r2SCAN meta-GGA predicts that Sc4C2PS [P-6m2] has a normalized first moment of the occupied S 3p projected density of states about EF of -3.42 eV.

r2SCAN+U predicts that Sr2LaFe3O9 [P-3m1, no. 164] has an incompressibility of 172 GPa.